| Compound | Space group | Theory | Energy width ΔE of the hyperbolic window [eV] | Average imaginary part of the interband relative permittivity (800–2500 nm) |
|---|---|---|---|---|
| Ni4In2N | No. 139 | DFT (r2SCAN) | 0.00 | 31 |
| Sc3Cu4Ga2 | No. 12 | DFT (r2SCAN) | 0.00 | 40 |
| LaIn3 | P63/mmc | DFT (r2SCAN) | 0.00 | 63 |
| Sc5CSe4 | I4/mmm | DFT (r2SCAN) | 0.74 | 8.6 |